Computed values

Crystal & Symmetry & Functional & Result & experiment \\
\hline
RbKMnF$_6$ & F$\bar{4}$3m & r2SCAN+U & band gap pressure coefficient -16.0 meV/GPa; calculated band-gap deformation potential dE_g/d ln V 0.35 eV; calculated dE_g^dir/d ln V 0.35 eV; logarithmic derivative of the magnetic moment with respect to volume 0.02; bulk modulus (K) 21.8 GPa & - \\
Ca2AlF7 & Pnma & r2SCAN & band gap pressure coefficient 62.9 meV/GPa; calculated band-gap deformation potential dE_g/d ln V -4.91 eV; calculated dE_g^dir/d ln V -4.91 eV; bulk modulus (K) 78.0 GPa & - \\
ekanite (Ca$_2$ThSi$_8$O$_{20}$) & - & r2SCAN & band gap pressure coefficient 24.5 meV/GPa; calculated band-gap deformation potential dE_g/d ln V -3.11 eV; calculated dE_g^dir/d ln V -3.23 eV; bulk modulus (K) 127 GPa & - \\
Ga$_2$O$_3$ & R3m & r2SCAN & band gap pressure coefficient 41.4 meV/GPa; calculated band-gap deformation potential dE_g/d ln V -8.84 eV; calculated dE_g^dir/d ln V -8.84 eV; bulk modulus (K) 213 GPa & Ga2O3 (β, C2/m): bulk modulus 185 GPa (298 K, Voigt average of measured single-crystal stiffnesses) \\
K$_2$Na$_2$P$_4$O$_{12}$·2H$_2$O & P$\bar{1}$ & r2SCAN & band gap pressure coefficient 120 meV/GPa; calculated band-gap deformation potential dE_g/d ln V -3.26 eV; calculated dE_g^dir/d ln V -3.41 eV; bulk modulus (K) 27.2 GPa & - \\
Sc$_2$(CN$_2$)$_3$ & C2/m & r2SCAN & band gap pressure coefficient -1.5 meV/GPa; calculated band-gap deformation potential dE_g/d ln V 0.16 eV; calculated dE_g^dir/d ln V -1.24 eV; bulk modulus (K) 111 GPa & - \\
Cu$_2$Ga$_2$SeS$_3$ & C2 & r2SCAN & band gap pressure coefficient 63.3 meV/GPa; calculated band-gap deformation potential dE_g/d ln V -5.15 eV; calculated dE_g^dir/d ln V -5.15 eV; bulk modulus (K) 81.4 GPa & - \\
V4O9 & C2/m & r2SCAN+U & band gap pressure coefficient -34.4 meV/GPa; calculated band-gap deformation potential dE_g/d ln V 1.56 eV; calculated dE_g^dir/d ln V 2.56 eV; logarithmic derivative of the magnetic moment with respect to volume 0.12; bulk modulus (K) 45.5 GPa & - \\